DFT-r2SCAN gives tetragonal As1 O8 Sc2 V1 (I-4m2) a maximum phonon frequency of 977 1/cm, a maximum longitudinal phonon frequency at the Gamma point of 964 1/cm, an average phonon frequency ⟨ω⟩ of 407 1/cm, a Debye temperature θ_D from the average phonon frequency of 780 K, a largest gap in the phonon spectrum of 258 1/cm and an E_ZPE of 75.6 meV per atom.

In experiments on MnSe (Fm-3m), the Debye temperature is 360 K (cubic). DFT-r2SCAN gives α-MnSe a maximum phonon frequency of 231 1/cm, a maximum longitudinal phonon frequency at the Gamma point of 231 1/cm, an average phonon frequency ⟨ω⟩ of 126 1/cm, a Debye temperature θ_D from the average phonon frequency of 242 K, a largest gap in the phonon spectrum of 0 1/cm and an E_ZPE of 23.4 meV per atom.

r2SCAN+rVV10 gives orthorhombic Ba1 Mn1 S2 (Cmcm) a maximum phonon frequency of 412 1/cm, an average phonon frequency ⟨ω⟩ of 171 1/cm, a Debye temperature θ_D from the average phonon frequency of 328 K, a largest gap in the phonon spectrum of 14 1/cm, an E_ZPE of 31.8 meV per atom and a c_v at 298 K of 0.362 J/g·K.

r2SCAN+rVV10 predicts that monoclinic C4H12N2NiO6S2 (P21/c) has a maximum phonon frequency of 3498 1/cm, a maximum longitudinal phonon frequency at the Gamma point of 3498 1/cm, an average phonon frequency ⟨ω⟩ of 1108 1/cm, a Debye temperature θ_D from the average phonon frequency of 2126 K, a largest gap in the phonon spectrum of 1388 1/cm and an E_ZPE of 206.1 meV per atom.